Simulation summary

At the r2SCAN+rVV10 and r2SCAN level, Ruddlesden-Popper Ba4Zr3S10 in I4/mmm, no. 139 shows a Fröhlich polaron coupling constant for holes of 2.40, a hole polaron binding energy of 86 meV and a polaron mass for holes of 1.6 m₀.
According to r2SCAN, ScAl2F9 in P-3m1, no. 164 has a Fröhlich polaron coupling constant for holes of 9.13 and a mean energy of the longitudinal polar phonons of 72 meV.
At the r2SCAN level, Sc2Ti2O5Se2 in I4/mmm shows a Fröhlich polaron coupling constant for holes of 1.74 and a hole polaron binding energy of 114 meV.
According to r2SCAN, Cs3NpO4(OH)2·3H2O in C2/c, no. 15 has a Fröhlich polaron coupling constant for holes of 19.7 and a mean energy of the longitudinal polar phonons of 32 meV.